DFT results

Within r²SCAN, La2ScPd2 [P4/mbm] (remark: elastically unstable) is found to have a density ρ of 7.06 g/cm3.
AuGaAl [#216] was studied in r²SCAN, where its wavelength at the reflectance minimum equals 530 nm and its minimum reflectance of the dip equals 32 %.
Within r²SCAN, Bi2InO5 [#62] is found to have a Vzz(In) of 4.71 ×10²¹ V/m², a ηQ(In) of 0.68, a magnitude of CQ(In) of 87.9 MHz and an In NQR frequency ν_NQR (highest line) of 14.1 MHz.
Within r²SCAN+rVV10, TaTeSe [#11] (remark: metallic, and in good metals electrons carry most of the heat) is found to have a K/μ of 1.48, a longitudinal acoustic velocity of 2.76 km s⁻¹, a transverse sound velocity of 1.65 km s⁻¹, an average sound velocity of 1.82 km s⁻¹, a Debye temperature TD of 185 K and a glass limit of κ_lat of 0.39 W m⁻¹ K⁻¹.